Simulation summary

With r²SCAN, we obtain for V4WC4N (space group R-3m) a unit cell volume (hexagonal axes) of 275.4 Å³, a number of atoms in the cell of 30 and a volume per atom of 9.181 Å³.
Calculations on PbSr2Ge2 (space group Cmmm, orthorhombic) with r2SCAN+rVV10 yield a unit cell volume (Z = 2) of 285.3 Å³.
With vdW-DF-C09, we obtain for ordered CdS0.5Se0.25Te0.25 (space group Amm2, orthorhombic) a unit cell volume of 441.0 Å³ and a number of atoms in the cell of 16.
Calculations on PbZnSeTe (space group R3m) with MACE-MPA-0 (machine-learned potential) yield a unit cell volume (hexagonal axes) of 407.2 Å³ and a number of formula units Z of 3.
With GGA-PBEsol, we obtain for AlMgTi6C2 (space group P4/mmm, tetragonal) a unit cell volume of 145.8 Å³ and a number of formula units Z of 1.
With DFT-LDA, we obtain for vanadium ditelluride (space group P63mc, hexagonal) (remark: doubtful) a unit cell volume of 138.7 Å³ and a number of formula units Z of 2.
With GGA-PBEsol, we obtain for Ir4Cu (space group I4/m) a unit cell volume of 136.0 Å³, a number of formula units Z of 2 and a volume per atom of 13.60 Å³.
With GGA-PBE, we obtain for ordered Mg0.5Zn0.5O (space group Cm, monoclinic) a unit cell volume (16 atoms) of 196.3 Å³ and a volume per atom of 12.27 Å³.
With r²SCAN, we obtain for InLa3N2 (space group P63/mmc, hexagonal) a unit cell volume of 280.9 Å³, a number of formula units Z of 2 and a volume per atom of 23.41 Å³.
With r²SCAN, we obtain for NbTi2NiN5 (space group P21, monoclinic) a unit cell volume (Z = 2) of 178.6 Å³ and a volume per atom of 9.920 Å³.
With r²SCAN, we obtain for Sr3Mo2Al3 (space group Pmmn) a unit cell volume of 937.6 Å³ and a number of atoms in the cell of 32.
With MACE-MPA-0 (machine-learned potential), we obtain for NbZrPbBaO6 (space group Pmmm, orthorhombic) a unit cell volume (Z = 1) of 146.8 Å³.
Calculations on wurtzite ZnO (space group P63mc) with HSE yield a unit cell volume (4 atoms) of 48.14 Å³ and a volume per atom of 12.04 Å³.
With MACE-MPA-0 (machine-learned potential), we obtain for AlSnMn2 (space group P4/mmm, tetragonal) a unit cell volume of 62.62 Å³, a number of atoms in the cell of 4 and a volume per atom of 15.65 Å³.
With HISS+SOC, we obtain for SnCsH (space group P21/m, monoclinic) a unit cell volume (Z = 2) of 204.3 Å³.
Calculations on Mo5Nb4Al (space group P4/mmm, tetragonal) with GGA-PBEsol yield a unit cell volume of 160.8 Å³ and a number of atoms in the cell of 10.